Calculated properties

r2SCAN gives TlV5Se8 [Cm] an elastic stiffness C44 of 35.6 GPa, an elastic stiffness C55 of 29.0 GPa, an elastic stiffness C66 of 31.2 GPa, an elastic stiffness C15 of 2.2 GPa, an elastic stiffness C25 of 5.5 GPa and an elastic stiffness C35 of 8.6 GPa.
r²SCAN+U+rVV10 gives orthorhombic CrOF [No. 63] (remark: elastically unstable) an elastic stiffness C44 of 25.0 GPa, an elastic stiffness C55 of 74.5 GPa and an elastic stiffness C66 of -6.6 GPa.